With r2SCAN meta-GGA, we obtain for Ca$_4$AgInN$_2$ (Amm2) a λ at the reflectance dip of 410 nm and a reflectance at the dip of 30 %.

Calculations on HfRuP (P-62m) with r2SCAN meta-GGA yield a λ at the reflectance dip of 700 nm and a reflectance at the dip of 48 %.

Calculations on Sc$_3$Co$_2$NiSn$_3$ (P$\bar{6}$2m) with r2SCAN meta-GGA yield a λ at the reflectance dip of 430 nm and a reflectance at the dip of 48 %.

Calculations on Y$_6$Bi$_2$TeSe$_3$ (C2/m) with r2SCAN+rVV10 yield a λ at the reflectance dip of 540 nm and a reflectance at the dip of 28 %.